Calculated properties

## Pm-3m PrHg(111) on P-6m2 InSe(0001)
r2SCAN+rVV10 results
remark: this method failed a lab check: work of separation
work of separation: 1.95 J m-2